Computed values

potassium nickel fluoride (K₂NiF₅) (P4/mmm)
functional: HSE06
calculated E_g: 3.67 eV

barium tantalum fluoride (BaTaF₇) (P2₁/m), hole transport
functional: HSE06+SOC
remark: The holes are so heavy that they may hop rather than move in bands, which the calculation assumes
S (900 K, doping 1e+18 cm⁻³): 877 μV/K
S (900 K, doping 1e+19 cm⁻³): 679 μV/K
S (900 K, doping 1e+20 cm⁻³): 480 μV/K
S (900 K, doping 1e+21 cm⁻³): 282 μV/K

lanthanum platinum aluminum germanide (La₂Pt₄Al₃Ge) (P4̄m2)
functional: r2SCAN
plasma frequency: 4.30 eV
root-mean-square Fermi velocity: 5.11 ×10⁵ m/s
bulk resistivity × electron mean free path: 14.2 ×10⁻¹⁶ Ω m²
lowest Drude plasma frequency: 2.53 eV
maximum Drude plasma frequency: 4.95 eV
electrical resistivity times electron mean free path (ρ·λ) for transport along the best axis: 10.9 ×10⁻¹⁶ Ω m²

ZnIn2SnP4 (I-42m)
functional: HSE06+SOC
intrinsic conductivity normalised by the relaxation time τ at 900 K: 0.00065 ×10¹⁸ per Ω m s